Calculated properties

formula  symmetry  functional  remark  magnetic moment [μB/formula unit]
NiCoZr2  P-1  r2SCAN  -  0.00
Zr3HfC2  P-3m1  r2SCAN  -  0.00
Al2CaP2  P63/mmc  r2SCAN  -  0.00
Ni3Co3Fe2  P-4m2  PBE  another spin order may be lower  11.82
BiSmRa2O6  Fm-3m  r2SCAN  4f moments left out  0.00
IrBaLi  P63/mmc  PBE  -  0.00
Li2K2SiSe4  Ibam  r2SCAN  -  0.00
Bi2Pd2Eu  P4/nmm  r2SCAN  -  0.00
Nb4Sr5O15  P-3c1  r²SCAN+rVV10  -  0.00
Cu2Cs6Si2PoTe7  P21  HSE06  -  0.00
Mn4N3  C2/m  r2SCAN  -  0.00
Na2Cu2TiS4  Cm  PBE  -  0.00
PbGeB2O6  R-3  r²SCAN+rVV10  -  0.00
ZnCoLa4O8  Cmmm  PBE+U  -  0.00
Tl3SbO3  P-3m1  r²SCAN+rVV10  -  0.00
tetragonal CoBa2Si2O7  -  PBEsol  the magnetic order is undecided  0.00